DFT results

InZr3 (space group No. 139) was studied in HISS, where its unit cell volume (8 atoms) equals 181.2 Å³.

Within DFT-PBE, MoWS6 (space group No. 99) is found to have a unit cell volume (8 atoms) of 263.5 Å³ and a volume per atom of 32.94 Å³.

Ti2NbP (space group No. 63) was studied in r2SCAN+D3(BJ), where its unit cell volume (16 atoms) equals 244.3 Å³ and its volume per atom equals 15.27 Å³.

zinc-blende InSb (space group F-43m) was studied in vdW-DF3-opt1, where its volume of the unit cell (8 atoms) equals 279.1 Å³ and its volume per atom equals 34.89 Å³.

Y2MgHf (space group P4/mmm) was studied in DFT-r2SCAN, where its volume of the conventional unit cell equals 109.8 Å³ and its number of atoms in the cell equals 4.

Within DFT-HSE06, LaPdBi (space group F-43m) is found to have a cell volume V (Z = 4) of 329.3 Å³.

half-Heusler LiMgP (space group F-43m) was studied in WC, where its unit cell volume equals 215.8 Å³, its number of atoms in the cell equals 12 and its volume per atom equals 17.98 Å³.

SrCa2LaNi (space group No. 123) was studied in AM05, where its volume of the unit cell (5 atoms) equals 170.7 Å³.